{"compound": "2H-WSe2", "space_group": "P63/mmc", "method": "r²SCAN+rVV10, corrected for spin-orbit coupling", "formation energy per atom [eV/atom]": -0.59, "measured": "formation enthalpy = -185.5 kJ/mol (powder, 298.15 K, fluorine combustion calorimetry)"}
{"compound": "Sr2Ni3Sn5", "space_group": "#72", "method": "r2SCAN", "formation energy per atom [eV/atom]": -0.42}
{"compound": "AlMoO3(PO4)", "space_group": "#4", "method": "r²SCAN+rVV10", "formation energy per atom [eV/atom]": -2.52}
{"compound": "Ag4InSn2Sb", "space_group": "I4/mmm", "method": "r²SCAN+rVV10", "formation energy per atom [eV/atom]": 0.21}
{"compound": "NaPaBr6", "space_group": "#12", "method": "r²SCAN+rVV10", "formation energy per atom [eV/atom]": -1.64}
{"compound": "Ir2Ni12CuAg", "space_group": "#65", "method": "PBEsol", "formation energy per atom [eV/atom]": 0.09}
{"compound": "CaNiO3", "space_group": "Pm-3m", "method": "HSE06", "remark": "doubtful", "formation energy per atom [eV/atom]": -1.48}
{"compound": "AgSbSeS", "space_group": "#123", "method": "r2SCAN", "formation energy per atom [eV/atom]": -0.14}
{"compound": "NpIr3B2", "space_group": "P6/mmm", "method": "r2SCAN", "formation energy per atom [eV/atom]": -0.67}
{"compound": "TaFe2", "space_group": "#194", "method": "HSE06+D3", "formation energy per atom [eV/atom]": 0.00, "measured": "formation enthalpy = -13.8 kcal/mol (298 K)"}
{"compound": "Ti2CrCN2", "space_group": "#42", "method": "PBEsol", "formation energy per atom [eV/atom]": -1.17}
{"compound": "Mg4Cu3Ag", "space_group": "#123", "method": "r2SCAN", "formation energy per atom [eV/atom]": -0.09}